Q: What does strained cells' stresses (r2SCAN+rVV10) give for tetragonal CuBeAuSiTe4 in I-4, #82 (temperature: 600, bands: hse06, carriers: electrons, doping: 19)?
A: The P-wave modulus (AMSET input) is 99 GPa.

Q: What does strained cells' stresses (r2SCAN) give for tetragonal Rb2MgSiTe4 in I-42m, #121?
A: The P-wave modulus (AMSET input) is 32 GPa.

Task: estimate the strained cells' stresses (r2SCAN+rVV10) result for trigonal Ge2Te3 in P-31m, #162 (temperature: 600, bands: hse06, carriers: electrons, doping: 19).
Answer: P-wave modulus (AMSET input) 30 GPa